Calculated properties

We ran GGA-PBEsol on a Mg atom occupying a Co lattice site in dicobalt boride (I4/mcm) (1 in 16) and found that its lattice constant a is 4.946 Å, its lattice constant c is 4.198 Å, its mean distance from the doped site to its 15 nearest neighbours is 2.493 Å and its change in volume per atom is 2.104 %. When mobile electrons in cesium difluorophosphate (Pnma) is calculated with r²SCAN with spin–orbit coupling, the Seebeck coefficient at 600 K (doping 1e+18 per cm³) is -500 μV/K, the Seebeck coefficient at 600 K (doping 1e+19 per cm³) is -304 μV/K and the Seebeck coefficient at 600 K (doping 1e+20 per cm³) is -128 μV/K. When cubic double perovskite lead scandium tantalate is calculated with r²SCAN, the distance to the next valence band is 0.02 eV. When Ti2V3C4 (C2/m) (at 4 GPa) is calculated with r²SCAN (remark: without LO-TO splitting), the top optical phonon is 760 cm-1. We ran r²SCAN on europium oxysulfate (C2/c) and found that its net moment is 1.3 μB/atom. When K2Sn2O3 (I2_13) is calculated with r²SCAN, the electronic permittivity by r2SCAN is 4.58. When Li2ZnBr2I2 (P1) (+1% uniaxial strain along [010]) is calculated with HSE, the volume is 32 Å³/atom. We ran r²SCAN+rVV10 on Mn3PtS8 (R-3m) and found that its electron mass (in the ab plane) is 0.80 m_e and its electron mass (along c) is 1.9 m_e. When Cu2NpCl6 (P2_1/c) is calculated with r²SCAN+rVV10, the sizes of spin moments (with spin-orbit coupling, Np) is 2.78 μB and the net spin moment (with spin-orbit coupling) is 2.87 μB per formula unit. When Ag3Bi3SnS8 (R-3m) is calculated with r²SCAN shifted to the HSE06 gap, the theoretical onset above band gap is 0.63 eV, the onset of direct absorption at 10 per μm is 2.07 eV, the direct absorption at 589 nm is 11 per μm and the efficiency of an ideal solar cell 0.5 μm thick by direct absorption is 15.6 %. When platinum disulfide (R-3m) is calculated with r²SCAN with spin–orbit coupling (remark: The undoped crystal's own electrons and holes change the coefficient by 10 μV/K or more up to 10¹⁸ per cm³ at 900 K, and the second set's often at heavier doping and lower temperature too. Those values hang on the gap, and on giving electrons and holes the same relaxation time. r2SCAN usually makes a gap too narrow. HSE06 gives these bands a gap of 2.11 eV), the undoped conductivity over relaxation time (900 K) is 0.0030 ×10¹⁸ per Ω m s. When a vacancy on the F sublattice in beta-barium hexafluorozirconate (site 16o at 0.19 0.13 0.75) is calculated with r²SCAN with HSE06 band edges, the zero phonon line (hole capture at charge 0) is 7.70 eV, the relaxation energy (hole capture at charge 0) is 2.34 eV, the emission peak if radiative (hole capture at charge 0) is 5.36 eV and the emission width at 300 K (hole capture at charge 0) is 0.88 eV. When Ba3Cu4Al4 (I-43m) is calculated with r²SCAN, the wavelength (dip in reflectance) is 440 nm and the reflectance (dip in reflectance) is 48 %. When SrSiN2 (Cmce) is calculated with r²SCAN (remark: elastically unstable), the elastic constant (C11) is 302 GPa, the elastic constant (C12) is 46.4 GPa, the elastic constant (C13) is 48.3 GPa, the elastic constant (C22) is 165 GPa, the elastic constant (C23) is 83.1 GPa and the elastic constant (C33) is 239 GPa. We ran r²SCAN+rVV10, for the best-conducting or the mean polarisation on InSe (I4/mmm) and found that its photon energy at which transitions between bands give an ε2 of 1 for the best-conducting or the mean polarisation is 1.19 eV. We ran r²SCAN+rVV10 on K2HfReO6 (R-3m) and found that its plasma frequency along a is 1.52 eV, its plasma frequency along b is 1.52 eV, its plasma frequency along c is 0.56 eV and its highest plasma frequency of any direction is 1.52 eV.